Within isotropic Eliashberg theory in r2SCAN, TiNb2Cu (P4/nmm) is found to have an isotropic Eliashberg T$_{c}$ of 9.7 K.